Computed values

- Ru4N (Pm-3m): DFT (PBE) unit cell volume (Z = 1) 63.36 Å³
- C2CaNa2O6 (P1): r2SCAN meta-GGA unit cell volume (Z = 1) 131.7 Å³